Computed values

r2SCAN run on Ca2YCr3O8 (P4/mmm) finished: total spin moment = 0.00 μB per formula unit
r2SCAN run on ScTa3N6 (P2_1/m) finished: magnetic moment = 0.00 μB per formula unit
HSE06 run on MgCd2ZnTe4 (I-4) finished: net magnetic moment = 0.00 μB per formula unit
r2SCAN run on magnesium dicarbide (P4_2/mnm) finished: magnetic moment = 0.00 μB/formula unit